nitryl fluoride in Cmcm, temperature: 77 by self-consistent phonons (a learned potential corrected by r²SCAN+rVV10, on DFT's structure as the potential relaxed it when warm) => SCPH static frequency of the lowest cell-doubling phonon at 77 K with an r2SCAN-corrected MLIP 24 cm-1, lattice anharmonicity σ for thermal plus zero-point displacements at 77 K by SCPH with an r2SCAN-corrected machine-learning force field 0.26, equilibrium volume at 77 K (SCPH, r2SCAN-corrected MLIP) 13.31 A^3/atom, F_vib(77 K, SCPH, r2SCAN-corrected MLIP) 95.9 meV atom⁻¹